Computed values

| Compound | Symmetry | Functional | Remark | Result |
|---|---|---|---|---|
| Zn13Sr | Fm-3c | r²SCAN | - | stiffness coefficient c11 179 GPa; stiffness coefficient c12 37.9 GPa; stiffness coefficient c44 50.3 GPa |
| Mg3(TeO3)2Cl2 | C2/m | r2SCAN+rVV10 | elastically unstable | stiffness coefficient c44 -3.4 GPa; stiffness coefficient c55 26.0 GPa; stiffness coefficient c66 25.9 GPa; stiffness coefficient c15 -3.7 GPa; stiffness coefficient c25 -6.8 GPa; stiffness coefficient c35 -5.4 GPa |
| chromium oxybromide | Pmmn | r2SCAN+U+rVV10 | - | stiffness coefficient c44 12.7 GPa; stiffness coefficient c55 16.1 GPa; stiffness coefficient c66 55.8 GPa |
| Cu2Y2Si3 | Cmcm | r²SCAN | - | stiffness coefficient c44 72.0 GPa; stiffness coefficient c55 96.0 GPa; stiffness coefficient c66 78.9 GPa |
| FeBiBa2O6 | Fm-3m | r2SCAN+U | - | stiffness coefficient c11 237 GPa; stiffness coefficient c12 93.0 GPa; stiffness coefficient c44 92.6 GPa |
| AlCu5Pd4 | P-1 | r²SCAN | - | stiffness coefficient c45 1.3 GPa; stiffness coefficient c46 14.4 GPa; stiffness coefficient c56 24.7 GPa |
| MgGaAlTeSe3 | P1 | r2SCAN+rVV10 | - | stiffness coefficient c24 -4.8 GPa; stiffness coefficient c25 -1.5 GPa; stiffness coefficient c26 0.8 GPa; stiffness coefficient c34 -3.0 GPa; stiffness coefficient c35 -3.7 GPa; stiffness coefficient c36 0.3 GPa |
| Fe4MgP12O36 | P1 | r2SCAN+U | - | stiffness coefficient c44 29.6 GPa; stiffness coefficient c55 45.1 GPa; stiffness coefficient c14 0.0 GPa; stiffness coefficient c15 1.9 GPa; stiffness coefficient c24 1.9 GPa |
| CoCuSrF6 | C2 | r2SCAN+U | - | stiffness coefficient c44 36.9 GPa; stiffness coefficient c55 37.0 GPa; stiffness coefficient c66 13.6 GPa; stiffness coefficient c15 11.4 GPa; stiffness coefficient c25 -14.6 GPa; stiffness coefficient c35 3.7 GPa |
| GeSeS | Pmm2 | r2SCAN+rVV10 | - | stiffness coefficient c44 10.0 GPa; stiffness coefficient c55 7.0 GPa; stiffness coefficient c66 1.3 GPa |
| C18H22N4O8 | P-1 | r2SCAN+rVV10 | - | stiffness coefficient c11 31.5 GPa; stiffness coefficient c12 10.5 GPa; stiffness coefficient c13 16.4 GPa; stiffness coefficient c22 19.5 GPa; stiffness coefficient c23 17.4 GPa; stiffness coefficient c33 54.2 GPa |
| FeB2O4 | P-1 | r2SCAN+U | - | stiffness coefficient c45 -8.9 GPa; stiffness coefficient c46 -1.8 GPa; stiffness coefficient c56 -37.8 GPa |